monoclinic SnGeI$_4$ (P2/c, monoclinic) | rev-vdW-DF2 | magnetic moment 0.00 μ_B/atom
triclinic Hg$_3$Ga$_6$S$_{11}$ (P1, triclinic) | r2SCAN | D$_{calc}$ 4.84 g cm⁻³ | energy above the convex hull of competing phases 53 meV/atom | cohesive energy per atom 3.17 eV per atom
As/F/Sb-terminated Ge(111) surface (1/3 coverage each) at a strain of +3% | PBEsol | E$_{graft}$ -0.257 eV per site
TaRuP (F-43m), temperature: 300 | Boltzmann equation in PET-OMat, on a structure that the potential relaxed and DFT didn't | coherence (tunnelling) conductivity normalised to total κ$_L$ at room temperature (BTE, MLIP force constants) 1 % | four-phonon scattering fraction for heat-carrying phonons at room temperature (BTE, MLIP) 4 % | Λ at κ$_{cum}$/κ$_L$ = 0.5 (MLP-based phonon BTE, 300 K) 74.5 nm
rhombohedral calcium titanate (CaTiO$_3$) (R3c, rhombohedral) | PBEsol | computed E$_g$ 2.85 eV [lab value: CaTiO3 (Pnma): band gap = 3.62 eV]
cubic ceria, at p = 5 GPa | LDA | computed E$_g$ 2.04 eV [lab value: CeO2 (cubic, Fm-3m) at ambient pressure: band gap = 3.2 eV]
tetragonal Mo$_2$RhPt (P4mm, tetragonal) | r2SCAN | lowest zone-centre optic mode frequency (negative when imaginary) 74.28 cm⁻¹
InBP2 (R3m) | LDA | enthalpy of formation 0.13 eV per atom